We ran LMBJ on triclinic C₄H₈N₃O₄P (space group No. 1) (at 3 GPa) (remark: doubtful) and found that its mean electron mass is 3.27 electron masses.
When monoclinic C₁₆H₆S₆ (space group No. 15) (at 6 GPa) is calculated with optB88-vdW, the mean electron mass is 1.89 electron masses.
When CoPt3O6 (space group Cmmm) is calculated with r²SCAN+U, the mean electron mass is 2.20 electron masses.
In the lab, unstrained SnS (Pnma) shows an electron mass of 0.45 m_e (density-of-states, approximate). When alpha-stannous sulfide (space group No. 62) (-1.6% biaxial strain in the (001) plane) is calculated with LAK, the mean electron mass is 0.33 electron masses.
We ran r²SCAN on Ba9Nb2O(CN2)N8 (space group P-1) and found that its mean electron mass is 1.80 electron masses.
We ran r²SCAN+U on triclinic NpFeCa₂O₆ (space group No. 2) and found that its mean electron mass is 7.20 electron masses.
We ran r²SCAN on orthorhombic BeGeN₂ (space group No. 33) and found that its mean electron mass is 0.37 electron masses.
We ran r²SCAN on trigonal Hg₂Cs₃F₉ (space group No. 164) and found that its mean electron mass is 2.20 electron masses.
When monoclinic Al₃In₂N₅ (space group No. 12) (+2% biaxial strain in the (001) plane, other dimensions held) is calculated with r²SCAN, the mean electron mass is 0.22 electron masses.
We ran r²SCAN on KAl(SO4)2 (space group C2/m) and found that its mean electron mass is 0.55 electron masses.
When rhombohedral KPO₂NH (space group No. 148) is calculated with r²SCAN, the mean electron mass is 0.52 electron masses.
We ran r²SCAN+rVV10 on monoclinic PdCd₂Br₈ (space group No. 12) and found that its mean electron mass is 6.90 electron masses.
We ran r²SCAN+U on rhombohedral WCaF₆ (space group No. 148) and found that its mean electron mass is 17.00 electron masses.
We ran r²SCAN+rVV10 on triclinic CuAgBr₆ (space group No. 2) and found that its mean electron mass is 1.40 electron masses.
We ran TASK on In5P2As2Sb (space group I-4m2) and found that its mean electron mass is 0.05 electron masses.
When LiAuH2S2 (space group Pm) is calculated with r²SCAN, the mean electron mass is 0.29 electron masses.
We ran r²SCAN+rVV10 on triclinic C₁₀H₁₁NO₃S (space group No. 2) and found that its mean electron mass is 3.70 electron masses.
When monoclinic C₁₄H₁₁ClN₂O₄S (space group No. 4) is calculated with r²SCAN+rVV10, the mean electron mass is 3.00 electron masses.
We ran r²SCAN on Rb2Mg2HF5 (space group P4/mmm) and found that its mean electron mass is 0.99 electron masses.
When triclinic CsGeTaS₅ (space group No. 2) (+3.6% biaxial strain in the (001) plane) is calculated with r²SCAN (remark: doubtful), the mean electron mass is 0.59 electron masses.
We ran GGA-PBEsol on tetragonal TiCs₂Cl₂Br₄ (space group No. 139) and found that its mean electron mass is 1.73 electron masses.
When monoclinic rubidium dihydrogen orthophosphate (space group No. 11) is calculated with r²SCAN, the mean electron mass is 0.50 electron masses.
We ran rVV10 on Ga2SnSi3O11 (space group P1) and found that its mean electron mass is 0.55 electron masses.
We ran r²SCAN on triclinic InK₃O₃ (space group No. 2) and found that its mean electron mass is 0.48 electron masses.
When Ca2BiTaO6 (space group P21/m) is calculated with r²SCAN, the mean electron mass is 0.79 electron masses.
We ran r²SCAN on orthorhombic NbInMg₂N₄ (space group No. 31) and found that its mean electron mass is 1.30 electron masses.
When monoclinic PaLaSr₂P₄ (space group No. 10) is calculated with r²SCAN+rVV10, the mean electron mass is 0.44 electron masses.
We ran r²SCAN+D3(BJ) on monoclinic C₂H₆Zn (space group No. 14) (at 2 GPa) and found that its mean electron mass is 0.94 electron masses.
When Sn5Ge3O8 (space group I4mm) is calculated with DFT-LDA, the mean electron mass is 0.30 electron masses.
We ran rVV10 on trigonal HgYO₆I (space group No. 149) and found that its mean electron mass is 0.39 electron masses.
When triclinic Mn₃Fe₂NbP₆O₂₄ (space group No. 1) is calculated with r²SCAN+U, the mean electron mass is 1.40 electron masses.
We ran optB88-vdW on C10H6Cl2N2S2 (space group P-1) (at 4 GPa) and found that its mean electron mass is 0.74 electron masses.